First-principles data

Formula & Symmetry & System & Functional & Lowest ω$_{opt}$(Γ) (< 0 if imaginary) [cm⁻¹] \\
\hline
F$_{6}$InMg & Fm$\bar{3}$m & - & GGA-PBEsol & 38.95 \\
Ag2GeS3 & Cc & +0.5% biaxial strain in the (010) plane & PET-OMAD-S (machine-learned potential) & 29.49 \\